MACE-MPA-0 (machine-learned potential) gives RhCu2 intermetallic (space group Immm, #71) a cell volume V of 77.29 Å³ and a number of atoms in the cell of 6. DFT (r2SCAN) predicts that Cs2CdZnF6 (space group Fm-3m) has a cell volume V of 652.4 Å³ and a number of atoms in the cell of 40. hybrid DFT (HSE06) predicts that indium phosphate (space group Pnma, #62) has a cell volume V of 300.5 Å³ and a number of formula units Z of 4. r2SCAN+rVV10 gives Mo3Te2Se7Br10 (space group P-1) a cell volume V of 1364 Å³ and a number of formula units Z of 2. DFT (r2SCAN) predicts that Rh3Co3Ru2 intermetallic (space group P2/m, #10) has a cell volume V (Z = 1) of 103.9 Å³. DFT-PBE predicts that LaRe2SiC (space group Cmcm, #63) has a cell volume V of 331.6 Å³ and a number of atoms in the cell of 20. DFT-PBEsol predicts that TiPd3Si5 (titanium palladium silicide) (space group Imm2, #44) has a cell volume V of 288.5 Å³ and a number of atoms in the cell of 18. hybrid DFT (HSE06) predicts that Ga4InN5 (gallium indium nitride) (space group Immm, #71) has a cell volume V of 200.0 Å³, a number of formula units Z of 2 and a volume per atom of 9.999 Å³. AM05 predicts that Ta3Ga (space group Pm-3n) has a cell volume V of 134.7 Å³ and a number of formula units Z of 2. DFT (r2SCAN) gives Ga4Bi3Sb (space group I-42m) a cell volume V of 499.2 Å³ and a number of atoms in the cell of 16. DFT (r2SCAN) gives AcRu2P2 (actinium ruthenium phosphide) (space group I4/mmm, #139) a cell volume V of 188.0 Å³ and a number of formula units Z of 2. r2SCAN+U+rVV10 gives alpha-bismuth telluride a cell volume V (hexagonal axes) of 525.9 Å³, a number of atoms in the cell of 15 and a volume per atom of 35.06 Å³. r2SCAN+rVV10 gives LiInF4 (lithium indium fluoride) (space group Pbcn, #60) a cell volume V (Z = 4) of 272.4 Å³. rVV10 predicts that Ge2VAsS5 (space group P3m1, #156) has a cell volume V of 180.6 Å³ and a number of formula units Z of 1. DFT (r2SCAN) predicts that Nb3N5 (niobium nitride) (space group Cmcm, #63) has a cell volume V (Z = 4) of 410.9 Å³ and a volume per atom of 12.84 Å³. rSCAN gives IrGa intermetallic (space group P63/mmc, #194) a cell volume V (4 atoms) of 62.84 Å³. DFT (r2SCAN) predicts that Li2Hg2PSb (space group R3m, #160) has a cell volume V (hexagonal axes, 18 atoms) of 395.9 Å³. SCAN predicts that BaSr2Ca3As6 (space group R32) has a cell volume V (hexagonal axes) of 1066 Å³, a number of atoms in the cell of 36 and a volume per atom of 29.61 Å³. r2SCAN+rVV10 predicts that ZnInGaTe3S (space group P1, #1) has a cell volume V (Z = 1) of 206.8 Å³. DFT-PBEsol predicts that Pd6AuSn (space group P-6m2) has a cell volume V (8 atoms) of 123.3 Å³. DFT-PBE gives BaCd2Sb2 (barium cadmium antimonide) (space group P-3m1, #164) a cell volume V (5 atoms) of 166.6 Å³. hybrid DFT (HSE06) predicts that SnPb5SeS5 (space group Pm) has a cell volume V (Z = 1) of 323.7 Å³. r2SCAN+rVV10 predicts that Co4V2Si3Ge (space group Amm2, #38) has a cell volume V (20 atoms) of 254.7 Å³ and a volume per atom of 12.74 Å³. PET-MAD-S 1.6 (machine-learned potential) predicts that Zr2GeP3 (space group P-4m2, #115) has a cell volume V (6 atoms) of 104.4 Å³ and a volume per atom of 17.39 Å³. r2SCAN+SOC gives CuTi2P3 (copper titanium phosphide) (space group P-4m2, #115) a cell volume V of 86.81 Å³, a number of formula units Z of 1 and a volume per atom of 14.47 Å³. PET-OMat-S (machine-learned potential) gives MnAg9Au2 intermetallic (space group P4/mmm, #123) a cell volume V of 211.5 Å³ and a number of atoms in the cell of 12. MACE-MPA-0 (machine-learned potential) gives LaNiSi (lanthanum nickel silicide) (space group I41md, #109) a cell volume V (12 atoms) of 246.5 Å³. DFT-PBEsol gives Hf2HgC (space group Cmcm) a cell volume V of 263.9 Å³ and a number of atoms in the cell of 16. DFT (r2SCAN) gives RbNbB2O6 (space group Cm, #8) a cell volume V (Z = 2) of 310.6 Å³ and a volume per atom of 15.53 Å³. SevenNet-0 (machine-learned potential) gives Y5In intermetallic (space group P4/mmm, #123) a cell volume V of 185.2 Å³ and a number of formula units Z of 1. DFT-PBE predicts that RbO3Br (space group R3m, #160) has a cell volume V (hexagonal axes, Z = 3) of 297.7 Å³. r2SCAN+D3(BJ) gives Mg4GaSn intermetallic (space group P4/mmm, #123) a cell volume V of 140.9 Å³ and a number of formula units Z of 1.